ditungsten nitride (W₂N) (space group P6₃/mmc, no. 194)
functional: DFT-r2SCAN
resistivity temperature coefficient α at 300 K: 0.39 % per K
electrical resistivity at 77 K: 2.9 μΩ·cm
lowest 8 nm nanowire resistivity among the three axes at 300 K: 27 μΩ·cm
300 K current-weighted mean free path of conduction electrons: 4.2 nm
Drude momentum relaxation time at 300 K: 7.1 fs
κe (Wiedemann–Franz, 300 K): 33 W/m·K

CaGe3 (space group I4/mmm)
functional: DFT-r2SCAN
resistivity temperature coefficient α at 300 K: 0.35 % per K
electrical resistivity at 77 K: 10 μΩ·cm
lowest 8 nm nanowire resistivity among the three axes at 300 K: 52 μΩ·cm
300 K current-weighted mean free path of conduction electrons: 3.4 nm
Drude momentum relaxation time at 300 K: 4.1 fs
κe (Wiedemann–Franz, 300 K): 14 W/m·K